Calculated properties

A neutral titanium vacancy in B2 Mn1 O6 Ti1 in R-3 (40-atom supercell) was studied in PBEsol+DMFT, where its largest lasting moment of a d shell in the paramagnet equals 3.928 μB and its largest instantaneous moment of a d shell equals 4.011 μB. Within PBEsol+DMFT, TiZn2Al5 in C2/m (-1% biaxial strain in the (010) plane) is found to have a largest lasting moment of a d shell in the paramagnet of 0.124 μB, a largest instantaneous moment of a d shell of 1.673 μB and a mass enhancement of the quasiparticles of 1.067. Within PBEsol+DMFT, Ir2 Ni1 Se4 in C2/m is found to have a largest lasting moment of a d shell in the paramagnet of 0.453 μB, a largest instantaneous moment of a d shell of 1.047 μB and a mass enhancement of the quasiparticles of 1.662. Within PBEsol+DMFT, VGa4 in Im-3m (on the lattice of MnGa4) is found to have a largest lasting moment of a d shell in the paramagnet of 0.431 μB, a largest instantaneous moment of a d shell of 1.807 μB and a mass enhancement of the quasiparticles of 1.302. C2 Cr1 N2 Ti3 in P3m1 was studied in PBEsol+DMFT, where its largest lasting moment of a d shell in the paramagnet equals 0.293 μB, its largest instantaneous moment of a d shell equals 1.912 μB and its mass enhancement of the quasiparticles equals 1.236. Within PBEsol+DMFT, Cu2 Mn1 O1 Se3 Sn1 in Cm is found to have a largest lasting moment of a d shell in the paramagnet of 4.535 μB and a largest instantaneous moment of a d shell of 4.576 μB. Within PBEsol+DMFT, Fe2 Ni1 W1 in P4/mmm is found to have a largest lasting moment of a d shell in the paramagnet of 0.504 μB, a largest instantaneous moment of a d shell of 1.821 μB and a mass enhancement of the quasiparticles of 1.664. Within PBEsol+DMFT, Cu2 Ti1 in Cmcm is found to have a largest lasting moment of a d shell in the paramagnet of 0.318 μB, a largest instantaneous moment of a d shell of 1.694 μB and a mass enhancement of the quasiparticles of 1.371.